Q: What does HSE give for Fr3AmSb2O6 in P-3m1?
A: The calculated direct gap Eg^dir is 3.06 eV.

Task: estimate the HSE result for orthorhombic CdSnSbAs in I2_12_12_1, orthorhombic.
Answer: calculated direct gap Eg^dir 0.11 eV and calculated electronic band gap Eg with SOC included 0.00 eV

Q: What does HSE give for rhombohedral AgGaS2 in R-3m, rhombohedral?
A: The calculated direct gap Eg^dir is 0.91 eV.
Experimentally, AgGaS2 (I-42d) has a band gap of 2.7 eV (300 K, thermal gap).

Q: What does r2SCAN+rVV10 give for monoclinic Cu2HfS3 in P2_1/m, monoclinic?
A: The calculated direct gap Eg^dir is 0.85 eV and the calculated electronic band gap Eg with SOC included is 0.81 eV.

Q: What does HSE give for triclinic CoSc2VN4 in P-1, triclinic?
A: The calculated direct gap Eg^dir is 1.89 eV and the theoretical density is 5.17 g cm⁻³.

Q: What does HSE give for orthorhombic K2AgCdBr5 in Cmc2_1, orthorhombic?
A: The calculated direct gap Eg^dir is 3.42 eV and the calculated electronic band gap Eg with SOC included is 3.40 eV.

Q: What does HSE give for MgAl2Te4 in I-4?
A: The calculated direct gap Eg^dir is 2.98 eV, the calculated electronic band gap Eg with SOC included is 2.65 eV and the calculated minimum direct band gap with spin-orbit coupling is 2.70 eV.

Q: What does r²SCAN give for GaAlN2 in Pna21?
A: The calculated direct gap Eg^dir is 3.59 eV.